UBi$_2$ (P4/nmm) by DFT-r2SCAN → crystallographic density D$_x$ 11.72 g/cm^3, formation energy ΔE$_{cp}$ relative to the most competing phases -13 meV/atom, atomization energy per atom 3.64 eV atom⁻¹, D(E$_F$) 0.63 per eV per atom; vs experimental value: density = 12.38 g/cm³ (tetragonal)
Tc2Ga3Ge3 (P21/c) by DFT-PBEsol → crystallographic density D$_x$ 7.28 g/cm^3, D(E$_F$) 0.33 per eV per atom
Bi2AuGeSe5 (P2/m), gap: own, wavelength: 589, thickness: 500 by r²SCAN with spin-orbit coupling, by independent particles and with the shift to r²SCAN+rVV10's gap, where absorption reaches 1 per μm → optical absorption edge (taken at α = 1 μm⁻¹, SOC included) 0.56 eV
K$_4$NiGe$_4$ (I-4) by DFT-r2SCAN → crystallographic density D$_x$ 2.73 g/cm^3, formation energy ΔE$_{cp}$ relative to the most competing phases 101 meV/atom, atomization energy per atom 2.79 eV atom⁻¹